At the r²SCAN level, CaLa2Ta2N6 (I4/mmm) shows a unit cell volume of 325.6 Å³, a number of atoms in the cell of 22 and a volume per atom of 14.80 Å³.
At the r²SCAN level, TlAgTe (Pnma) shows a unit cell volume (Z = 4) of 342.1 Å³ and a volume per atom of 28.51 Å³.